cubic Nb2ReRu in No. 225 by r2SCAN with the coupling to phonons => r2SCAN Sommerfeld coefficient 15.21 mJ/(mol K²)
monoclinic Hf5NbC6 in No. 12 by r2SCAN with the coupling to phonons => r2SCAN Sommerfeld coefficient 6.16 mJ/(mol K²)
tetragonal TiNbC2 in No. 123 by r2SCAN with the coupling to phonons => r2SCAN Sommerfeld coefficient 4.44 mJ/(mol K²)
Ti7MoN8 in R3m by r2SCAN with the coupling to phonons => r2SCAN Sommerfeld coefficient 25.04 mJ/(mol K²)
monoclinic NaBa3O2 in No. 11 by r2SCAN with the coupling to phonons (remark: relaxed again into space group Cmcm) => r2SCAN Sommerfeld coefficient 11.66 mJ/(mol K²)
monoclinic Rh4GeAs3 in No. 6 by r2SCAN with the coupling to phonons => r2SCAN Sommerfeld coefficient 11.75 mJ/(mol K²)
hexagonal Pb3Sn in No. 176 by r2SCAN with the coupling to phonons => r2SCAN Sommerfeld coefficient 16.12 mJ/(mol K²)